Simulation summary

According to r2SCAN+rVV10, K₂PdBi (space group Cmcm) has a transport spin polarisation P_t (negative for minority spin) of -17 %, an RMS Fermi velocity v_F,rms of 2.68 10⁵ m/s, a minimum plasma energy ħω_p over all directions of 0.65 eV, a resistivity–MFP product of 37.8 10⁻¹⁶ Ω m², a resistivity–mean free path product along the most favorable axis of 24.6 10⁻¹⁶ Ω m² and a worst-axis ρλ product of 260.1 10⁻¹⁶ Ω m².
At the r2SCAN level, alpha-ZrNI shows an electronic part of the relative permittivity (ε_el) of 5.96.